Simulation summary

Crystal	Space group	Method	Result
K3 Np2 Se6 V1	C2/m, monoclinic	r2SCAN+rVV10	unit cell volume 669.1 Å³; number of atoms in the cell 24
Gd3 In3 Pd2 Rh4	Imm2, orthorhombic	DFT-PBEsol	unit cell volume 437.5 Å³; number of atoms in the cell 24
Fr1 I2 K1	R-3m, rhombohedral	BEEF-vdW	unit cell volume (hexagonal axes, 12 atoms) 673.5 Å³
Co1 Rh3 Ru2	P3m1, trigonal	DFT-PBEsol	unit cell volume 78.00 Å³; number of atoms in the cell 6
N4 Pb1 Si2	P21/m, monoclinic	DFT-PBEsol	unit cell volume 181.4 Å³; number of formula units Z 2
Mg1 Se4 Zn3	I-42m, tetragonal	DFT-r2SCAN	unit cell volume (16 atoms) 377.6 Å³
B6 Mg1 Ti2	P6/mmm, hexagonal	DFT (LDA)	unit cell volume (9 atoms) 75.92 Å³
Ge2 Si1 Sn1	P-4m2, tetragonal	DFT-PBEsol	unit cell volume 98.85 Å³; number of formula units Z 1; volume per atom 24.71 Å³
Hg1 Te1	P6422, hexagonal	DFT (LDA)	unit cell volume 181.3 Å³; number of atoms in the cell 6
Br6 Fe1 Mn2	Pnnm, orthorhombic	r2SCAN+rVV10	unit cell volume 451.4 Å³; number of atoms in the cell 18; volume per atom 25.08 Å³
B4 Mn3	Immm, orthorhombic	DFT (LDA)	unit cell volume (14 atoms) 104.6 Å³
vacancy-ordered double perovskite Cs2MoCl6	-	DFT-r2SCAN	unit cell volume (Z = 4) 1109 Å³; volume per atom 30.81 Å³
Hf1 S4 Sn1	C2/c, monoclinic	rVV10	unit cell volume 563.5 Å³; number of atoms in the cell 24
akimotoite (MgSiO3)	R-3, rhombohedral	DFT-PBEsol	unit cell volume (hexagonal axes) 265.1 Å³; number of formula units Z 6; volume per atom 8.835 Å³
RbBaCrS4	P21/m	r2SCAN+rVV10	unit cell volume (Z = 2) 382.2 Å³
O1 Ti2 Zr1	Cmmm, orthorhombic	SevenNet-l3i5 (machine-learned potential)	unit cell volume (Z = 2) 120.2 Å³; volume per atom 15.02 Å³
MgSnN2	R3m	AM05	unit cell volume (hexagonal axes, 12 atoms) 173.6 Å³; volume per atom 14.47 Å³
Ge7 Si1	P-43m, cubic	GFN1-xTB (tight binding)	unit cell volume 192.0 Å³; number of formula units Z 1
cubic PrH2	-	r2SCAN+D3	unit cell volume 169.4 Å³; number of atoms in the cell 12
As1 In2 Sb1	Cc, monoclinic	DFT-PBE	unit cell volume 1057 Å³; number of formula units Z 8
Al1 In2 S2 Se2	C2/m, monoclinic	mBEEF	unit cell volume 313.1 Å³; number of formula units Z 2; volume per atom 22.37 Å³
tetragonal As2O5	-	r2SCAN+rVV10	unit cell volume (28 atoms) 339.9 Å³
Cu18Sc17VO36	P-3m1	r2SCANh	unit cell volume 906.5 Å³; number of formula units Z 1; volume per atom 12.59 Å³
F2 Ni1 O6 Te2	P-3, trigonal	rev-vdW-DF2	unit cell volume (11 atoms) 145.6 Å³
Bi1 In1 N2 Ti4	P-6m2, hexagonal	PET-OMAD-S (machine-learned potential)	unit cell volume (Z = 1) 116.6 Å³
Ba1 Br4 Cl4 Sr3	I4mm, tetragonal	r2SCAN+SOC	unit cell volume 774.4 Å³; number of atoms in the cell 24; volume per atom 32.27 Å³
MnSc2In2Al3O12	P-6m2	DFT-r2SCAN	unit cell volume 215.4 Å³; number of formula units Z 1
alpha-MoSi2	I4/mmm	LAK	unit cell volume 81.28 Å³; number of formula units Z 2
SnPb5S2Se4	C2/m	DFT-PBEsol	unit cell volume 651.6 Å³; number of formula units Z 2; volume per atom 27.15 Å³
P1 S2 Se3 Y6	C2/m, monoclinic	DFT-r2SCAN	unit cell volume 548.9 Å³; number of formula units Z 2
Ca1 Sb4 Te1 Y4	P4/nmm, tetragonal	DFT-r2SCAN	unit cell volume 607.8 Å³; number of formula units Z 2
BaSr2Zr2SnO9	Cmmm	DFT-PBE	unit cell volume 435.0 Å³; number of atoms in the cell 30; volume per atom 14.50 Å³